First-principles data

Task: estimate the r2SCAN+rVV10 result for BaTe$_{2}$ (barium telluride) (I4/mcm).
Answer: electron density-of-states effective mass 1.68 m_0, hole DOS mass 0.54 m_0, minimum CB to CB+1 separation ΔE$_{min}$ around the CBM 0.60 eV, electron effective mass in the lightest direction 0.34 m_0, electron effective mass in the heaviest direction 1.65 m_0 and energy of the lowest opposite-spin conduction state above the conduction band minimum 0.00 eV